Computed values

When KLaZrTiO$_{6}$ in P2/m is calculated with PBE, the cell volume V (10 atoms) is 132.8 Å³ and the volume per atom is 13.28 Å³.

We ran optB86b-vdW on MoSeTe in R3m and found that its cell volume V (hexagonal axes, Z = 3) is 204.7 Å³.

We ran OFR2 on CsTmO$_{2}$ in R$\bar{3}$m and found that its cell volume V (hexagonal axes, 12 atoms) is 211.9 Å³.

We ran r2SCAN on ScSi$_{2}$ in Cmcm and found that its cell volume V (12 atoms) is 202.1 Å³.

We ran revPBE on NaLiTaNbO6 in R3 and found that its cell volume V (hexagonal axes) is 360.9 Å³ and its number of formula units Z is 3.

We ran r2SCAN on B2 MnPd and found that its cell volume V is 30.02 Å³ and its number of atoms in the cell is 2.

When Ca16CrSi7O32 in P1 is calculated with r2SCAN, the cell volume V (Z = 1) is 692.2 Å³.

We ran MACE-MPA-0 (machine-learned potential) on RbYOSe in Pmm2 (remark: doubtful: it relaxed to a cell whose proportions differ from the given one's by over 8%) and found that its cell volume V (4 atoms) is 121.9 Å³.

When Cd$_{5}$Se$_{3}$Te$_{2}$ in Imm2 is calculated with HSE06, the cell volume V is 628.0 Å³ and the number of formula units Z is 2.

When SeOCl$_{2}$ in P2$_{1}$/m is calculated with r2SCAN+D3(BJ) (remark: doubtful: two programs disagree under rev-vdW-DF2), the cell volume V (Z = 2) is 195.9 Å³.

We ran PET-OMat-S (machine-learned potential) on BeZn2S2Se in P3m1 and found that its cell volume V is 116.1 Å³ and its number of atoms in the cell is 6.

We ran r2SCAN on Mg$_{6}$RhPd$_{2}$ in P$\bar{3}$m1 and found that its cell volume V (9 atoms) is 154.0 Å³.